First-principles data

r²SCAN+rVV10 with HSE06 band edges predicts that a cadmium vacancy in defect chalcopyrite CdAl2Te4 (in the growth regime where the defect forms most readily) has a formation energy (charge +2, Fermi level at VBM) of 1.61 eV, a formation energy (charge -1, Fermi level at VBM) of 2.03 eV and a formation energy (charge -2, Fermi level at VBM) of 3.09 eV.
r²SCAN with HSE06 band edges gives a potassium-for-barium substitution in Ruddlesden-Popper Ba2SnO4 (in the growth regime where the defect forms most readily) (remark: further charges may be stable) a formation energy (charge +1, Fermi level at VBM) of 1.20 eV, a formation energy (charge 0, Fermi level at VBM) of 1.18 eV and a formation energy (charge -1, Fermi level at VBM) of 2.06 eV.